Simulation summary

At the r²SCAN+rVV10 level, AuSrSb in I41md, tetragonal shows a ΔHf of -0.93 eV/atom.
At the HSE level, C_Si in a-SiN (atomic ratio Si:N = 42.9:57.1) (site-averaged) (remark: this method failed its lab check in oxides; a learned potential made the glass; the carrier often lies away from the defect) shows a (+1/0) level relative to the valence band maximum of 0.55 eV and a (+1/0) level's depth below the conduction band minimum of 3.66 eV.
At the HSE level, AlIrSi in Pmn21, orthorhombic shows a calculated energy gap of 0.00 eV.
At the r²SCAN level, an Ag3NSeO3(10-11) slab in R3c, rhombohedral (terminated by half a plane of O over AgNO and, on the other side, terminated by half a plane of O over O and Ag) shows an avg. surface energy γs of 0.63 J/m2, a depth of empty surface states below the conduction band minimum of 0.74 eV and an azimuthally averaged mean surface stress (tensile > 0) of 0.4 N/m.
At the r²SCAN+rVV10 level, Fm-3m potassium iodide (100) with a P-43m Cu3VS4 (100) overlayer shows a minimum distance across the interface d_min of 2.47 Å.
According to r²SCAN+rVV10, CsPd2S3 in R-3m has an ab-plane effective electron mass of 0.40 mₑ and an effective electron mass in the c direction of 1.2 mₑ.
According to r²SCAN+rVV10, a La4AsS3(101) slab in I4/mmm, tetragonal (terminated by half a plane of LaS over LaS and LaAs) has a workfunction of 2.09 eV.
At the r²SCAN level, Y2Zn2Ga3 in Cmcm shows a ΔHf of -0.64 eV/atom.
At the r²SCAN level, NiTi3Te6 in R-3 shows a total magnetic moment per atom of 0.01 μB/atom.
According to HISS, PdTa in P4/nmm, tetragonal (+1.6% strain along [100], no Poisson relaxation) has a calculated energy gap of 0.00 eV.
At the r²SCAN level, AlRu2Ge in Fm-3m, cubic shows a modulus of rigidity of 112 GPa and a Young's modulus E of 289 GPa.
According to AM05, KNa2CdH5 in Immm has a ΔHf of -0.04 eV/atom.
According to r²SCAN, YPtIn2 in Cmcm has an orbital-resolved DOS at EF for Y 4d (eV⁻¹ per Y atom) of 0.64, an orbital-resolved DOS at EF for Pt 5d (eV⁻¹ per Pt atom) of 0.14, an orbital-resolved DOS at EF for In 5s (eV⁻¹ per In atom) of 0.026 and an orbital-resolved DOS at EF for In 5p (eV⁻¹ per In atom) of 0.25.
At the r²SCAN level, tetragonal chalcocite (Cu2S) shows a magnitude of the S quadrupole coupling constant of 10.9 MHz and a highest-frequency S NQR line of 5.56 MHz.
According to a learned potential, on slabs that it relaxed and DFT didn't, Hg2CuTi2 in I4/mmm, tetragonal has a weighted surface energy ⟨γ⟩ from the Wulff construction (slabs optimised with an ML potential, not with DFT) of 1.37 J/m2, an area fraction of the dominant facet family in the Wulff shape (MLIP-relaxed slabs, no DFT relaxation) of 32 %, a flatness of the equilibrium crystal shape from slabs relaxed with a machine-learning potential rather than DFT of 1.45, an elongation of the Wulff polyhedron based on surface slabs relaxed by a machine-learned force field instead of DFT of 1 and a Wulff particle sphericity Ψ (surface slabs relaxed by a machine-learning force field, not DFT) of 0.93.
According to HSE, the (11-20) surface of Bi3Mn2Sb3O14 in R-3m (ending in half a plane of Bi2Sb2 over 2 O, from the bulk band edges) has a CBM depth below vacuum of 2.62 eV.